Simulation summary

When Na5ClBr4 (space group No. 139) is calculated with GGA-PBE, the cell volume is 533.1 Å³ and the number of formula units Z is 2. We ran r²SCAN on Ni8Ga2B (space group Immm) and found that its volume of the unit cell is 235.2 Å³, its number of formula units Z is 2 and its volume per atom is 10.69 Å³. We ran MACE-MPA-0 (machine-learned potential) on NbZrCN (space group R3m) and found that its volume of the conventional unit cell (hexagonal axes) is 141.8 Å³, its number of atoms in the cell is 12 and its volume per atom is 11.82 Å³. We ran MACE-MPA-0 (machine-learned potential) on BaMn2PSb (space group I4mm) and found that its volume of the conventional unit cell (10 atoms) is 212.6 Å³ and its volume per atom is 21.26 Å³.